Simulation summary

Within rVV10, Cu2HgPbS4 [I-42m] is found to have a conventional cell volume of 372.7 Å³ and a number of formula units Z of 2.
Within rVV10, HfSnS4 [C2/m] (remark: doubtful: it relaxed to a cell whose proportions differ from the given one's by over 8%) is found to have a volume of the conventional unit cell of 283.9 Å³ and a number of atoms in the cell of 12.
Within HSE12, AsRuSb [Pmn21] is found to have a conventional cell volume of 111.8 Å³, a number of atoms in the cell of 6 and a volume per atom of 18.63 Å³.
Al3Mg2O8Sc [R-3m] was studied in r2SCAN meta-GGA, where its volume of the conventional unit cell (hexagonal axes, 42 atoms) equals 422.4 Å³.
Within r2SCAN meta-GGA, TcAlSi [P4/nmm] is found to have a unit cell volume (Z = 2) of 80.34 Å³.
Within rev-vdW-DF2, CoIr2Ta [I-4m2] is found to have a unit cell volume (8 atoms) of 112.8 Å³ and a volume per atom of 14.11 Å³.
Within r2SCAN meta-GGA, CoIn2Y [Cmcm] is found to have a volume of the unit cell (16 atoms) of 338.2 Å³.
Al4Se3S [P3m1] was studied in rev-vdW-DF2, where its volume of the conventional unit cell equals 195.2 Å³ and its number of formula units Z equals 1.
InC [P63mc] was studied in DFT (PBEsol), where its conventional cell volume (4 atoms) equals 66.45 Å³ and its volume per atom equals 16.61 Å³.
pyrite-type PdSe2 was studied in SevenNet-l3i5 (machine-learned potential), where its cell volume V (12 atoms) equals 246.3 Å³.
C5H5ClIAs [P21/m] was studied in rVV10, where its unit-cell volume equals 421.1 Å³ and its number of atoms in the cell equals 26.
Within PET-OMat-S (machine-learned potential), Co2O7V2 [C2/c] is found to have a unit cell volume (Z = 4) of 609.9 Å³.
Within r2SCAN meta-GGA, L12 CrPt3 [Pm-3m] is found to have a conventional cell volume (4 atoms) of 59.15 Å³.
Cd2N4SiZr [Pc] was studied in r2SCAN meta-GGA, where its unit cell volume equals 221.0 Å³ and its number of atoms in the cell equals 16.
Within r2SCAN meta-GGA, MnNi4Th [Cccm] is found to have a conventional cell volume of 347.3 Å³ and a number of formula units Z of 4.
AlMgO4Sc [R3m] was studied in r2SCAN meta-GGA, where its unit cell volume (hexagonal axes, Z = 3) equals 226.6 Å³.
Al3GaO6 [R32] was studied in r2SCAN meta-GGA, where its volume of the conventional unit cell (hexagonal axes) equals 526.8 Å³ and its number of formula units Z equals 6.
Within DFT (PBEsol), Ba4GeBr10 [I4/m] is found to have a cell volume V (30 atoms) of 1044 Å³.
Within PET-MAD-S 1.6 (machine-learned potential), AlN is found to have a unit cell volume (Z = 2) of 41.61 Å³.
Ca2Ni3 [P-3m1] was studied in PET-OMat-S (machine-learned potential), where its unit cell volume equals 111.1 Å³ and its number of formula units Z equals 1.
Within DFT (PBEsol), YRu4P2 [P42/mnm] is found to have a conventional cell volume (14 atoms) of 204.8 Å³ and a volume per atom of 14.63 Å³.
GaS [R-3m] was studied in rev-vdW-DF2, where its unit cell volume (hexagonal axes, Z = 6) equals 263.0 Å³.
Within DFT (PBEsol), Ba3GeS5 [P-43m] is found to have a volume of the unit cell (Z = 1) of 279.7 Å³ and a volume per atom of 31.08 Å³.
Within DFT (PBEsol), MgMnRu2 [R-3m] is found to have a conventional cell volume (hexagonal axes) of 160.0 Å³ and a number of formula units Z of 3.
ScGaO3 [Pnma] was studied in DFT (PBE), where its cell volume V equals 208.4 Å³ and its number of formula units Z equals 4.
Within MACE-MPA-0 (machine-learned potential), K2LiIrH6 [P-3m1] is found to have a conventional cell volume (Z = 1) of 139.6 Å³.
B15BeMg3Y [Pm] was studied in r2SCAN meta-GGA, where its volume of the conventional unit cell equals 187.2 Å³ and its number of formula units Z equals 1.
Al2GaAs3 [I-4m2] was studied in DFT (PBE), where its unit cell volume equals 283.8 Å³, its number of formula units Z equals 2 and its volume per atom equals 23.65 Å³.
Within mBEEF, CuO4Zn3 [P-43m] is found to have a conventional cell volume (Z = 1) of 95.73 Å³.
CSn3 [P-3m1] was studied in DFT-LDA, where its volume of the unit cell (Z = 2) equals 183.1 Å³.
Al2Ni3Ti2Zn [P-4m2] was studied in DFT-LDA, where its unit cell volume (8 atoms) equals 99.81 Å³.
Al2As3In2P [R3m] was studied in DFT-LDA, where its conventional cell volume (hexagonal axes) equals 582.1 Å³ and its number of formula units Z equals 3.